rutile TiO2 (space group P42/mnm) / MACE-MPA-0 (machine-learned potential) / unit cell volume (6 atoms): 64.08 Å³
PtZn2Cu (space group Cmmm) / HISS / unit cell volume (Z = 2): 109.3 Å³ / volume per atom: 13.66 Å³
rhombohedral PrAlO3 / rMS-RPBEl (remark: doubtful: the cell isn't fully relaxed) / unit cell volume (hexagonal axes): 324.8 Å³ / number of atoms in the cell: 30
AlN (space group F-43m) / LDA / cell volume V (8 atoms): 81.34 Å³
ZrCo2Ge2 (space group I4/mmm) / r2SCAN / unit cell volume (Z = 2): 143.7 Å³
La2InTe (space group P2/m) / MACE-MPA-0 (machine-learned potential) (remark: doubtful) / cell volume V (4 atoms): 141.2 Å³ / volume per atom: 35.30 Å³
Ca2Ni5Cu12 (space group R-3m) / r2SCAN / volume of the unit cell (hexagonal axes): 745.6 Å³ / number of atoms in the cell: 57 / volume per atom: 13.08 Å³
SrBr2 (space group R-3m) / r²SCAN+rVV10 / volume of the conventional unit cell (hexagonal axes): 653.2 Å³ / number of formula units Z: 6
HfTe2 (space group P-3m1) / optB88-vdW / unit cell volume: 95.01 Å³ / number of formula units Z: 1 / volume per atom: 31.67 Å³
ScHfIrCu (space group F-43m) / rSCAN / volume of the unit cell (Z = 4): 271.1 Å³
Cr3Ir13 (space group Amm2) / r2SCAN / volume of the unit cell (Z = 2): 446.5 Å³
SiO2 (space group R32) / LDA / cell volume V (hexagonal axes, Z = 9): 419.4 Å³